EAM (force field) run on cubic Al2PtTi in Fm-3m, cubic finished: stiffness matrix element C11 = 75.47 GPa, stiffness matrix element C12 = 107.1 GPa, stiffness matrix element C44 = 47.59 GPa
r2SCAN+U run on orthorhombic TaCrBiO6 in Cmm2, orthorhombic finished: stiffness coefficient c44 = 60.8 GPa, stiffness coefficient c55 = 99.7 GPa, stiffness coefficient c66 = 35.1 GPa
r2SCAN with spin–orbit coupling run on Bi4SnTe7 in P-3m1 (remark: The undoped crystal's own electrons and holes change the coefficient by 10 μV/K or more up to 10¹⁹ per cm³ at 300 K, up to 10²⁰ at 600 K and up to 10²⁰ at 900 K, and the second set's often at heavier doping and lower temperature too. Those values, of which some even have their sign reversed, hang on the gap, and on giving electrons and holes the same relaxation time. r2SCAN usually makes a gap too narrow. HSE06 gives these bands a gap of 0.06 eV) finished: intrinsic Seebeck coefficient at 600 K with DOS scattering = -77 μV/K, intrinsic Seebeck coefficient at 900 K with DOS scattering = -81 μV/K
PBEsol run on rhombohedral PtW4 in R-3m, rhombohedral finished: frequency of the lowest Γ-point optical mode (negative values denote imaginary frequencies) = 82.50 cm-1, basal-plane ρ_e-ph at 300 K = 55.93 uOhm cm, ρ_c (phonon-limited, 300 K) = 31.77 uOhm cm, dimensionless electron–phonon coupling λ_el-ph = 0.854, average distance an electron travels between collisions at 300 K = 2.426 nm
HSE06 run on cubic Pd in Fm-3m, cubic finished: calculated energy band gap = 0.00 eV; vs lab value: band gap 0 eV (a metal, no gap)
r2SCAN+U run on BaSr2Y2Cu2PtO10 in C2/m finished: elastic shear modulus = 51 GPa, modulus of elasticity = 133 GPa
r2SCAN+rVV10 run on tetragonal In5AgSe4S4 in P-42m, tetragonal finished: mean Bader charge on silver atoms = 0.29 e, mean Bader charge on indium atoms = 1.22 e, mean Bader charge on selenium atoms = -0.70 e, mean Bader charge on sulfur atoms = -0.90 e
r2SCAN run on RaN2 in C2/c finished: enthalpy of formation = -0.54 eV per atom
r2SCAN+rVV10 run on monoclinic C12H12AgNO3S in P21, monoclinic finished: EFG V_zz (S) = 1.58 ×10²¹ V/m², EFG asymmetry parameter η at the S site = 0.83, absolute value of the nuclear quadrupole coupling constant of sulfur = 2.66 MHz, highest S NQR frequency = 1.48 MHz
HSE06 with spin–orbit coupling run on rhombohedral TiSrO3 in R-3c, rhombohedral, electrons as charge carriers finished: Seebeck coefficient (1e+18 cm⁻³ doping, 900 K) = -751 μV/K, Seebeck coefficient (1e+19 cm⁻³ doping, 900 K) = -552 μV/K, Seebeck coefficient (1e+20 cm⁻³ doping, 900 K) = -356 μV/K, Seebeck coefficient (1e+21 cm⁻³ doping, 900 K) = -169 μV/K
r2SCAN+D3(BJ) run on monoclinic V3Ba2O9 in P21, monoclinic finished: largest atomic spin magnetic moment = 0.768 Bohr magnetons
r2SCAN run on Zr4CuAu in P4/mmm finished: bulk elastic modulus = 120 GPa